First-principles data

Within r²SCAN + SOC, hole transport in tetragonal Be1 C1 N2 [I-42d, tetragonal] is found to have a Seebeck coefficient at 300 K and a carrier concentration of 1e+18 cm⁻³ of 697 uV/K, a Seebeck coefficient at 300 K and a carrier concentration of 1e+19 cm⁻³ of 499 uV/K, a Seebeck coefficient at 300 K and a carrier concentration of 1e+20 cm⁻³ of 301 uV/K and a Seebeck coefficient at 300 K and a carrier concentration of 1e+21 cm⁻³ of 116 uV/K. Holes in Cd2TeS [I-42d] was studied in r²SCAN + SOC, where its Seebeck coefficient at 300 K and a carrier concentration of 1e+18 cm⁻³ equals 445 uV/K, its Seebeck coefficient at 300 K and a carrier concentration of 1e+19 cm⁻³ equals 261 uV/K, its Seebeck coefficient at 300 K and a carrier concentration of 1e+20 cm⁻³ equals 131 uV/K and its Seebeck coefficient at 300 K and a carrier concentration of 1e+21 cm⁻³ equals 47 uV/K. Within r²SCAN + SOC, negative charge carriers (e⁻) in orthorhombic Ag1 Nb1 S3 [Cmcm, orthorhombic] (remark: The undoped crystal's own electrons and holes change the coefficient by 10 μV/K or more up to 10²⁰ per cm³ at 300 K, up to 10²⁰ at 600 K and up to 10²⁰ at 900 K, and the second set's often at heavier doping and lower temperature too. Those values, of which some even have their sign reversed, hang on the overlap, and on giving electrons and holes the same relaxation time. r2SCAN can close a real gap. HSE06 gives these bands a gap of 0.29 eV) is found to have a Seebeck coefficient at 300 K and a carrier concentration of 1e+18 cm⁻³ of 17 uV/K, a Seebeck coefficient at 300 K and a carrier concentration of 1e+19 cm⁻³ of 5 uV/K, a Seebeck coefficient at 300 K and a carrier concentration of 1e+20 cm⁻³ of -63 uV/K and a Seebeck coefficient at 300 K and a carrier concentration of 1e+21 cm⁻³ of -29 uV/K. Electrons in Sn7GeO16 [Immm] was studied in HSE06 + SOC, where its Seebeck coefficient at 300 K and a carrier concentration of 1e+18 cm⁻³ equals -306 uV/K, its Seebeck coefficient at 300 K and a carrier concentration of 1e+19 cm⁻³ equals -131 uV/K and its Seebeck coefficient at 300 K and a carrier concentration of 1e+20 cm⁻³ equals -34 uV/K.